Simulation summary

Au₂SnTe₂ (R3̄m, #166) | r²SCAN+rVV10 | layer spacing in the crystal 7.42 Å | shortest contact between layers 3.88 Å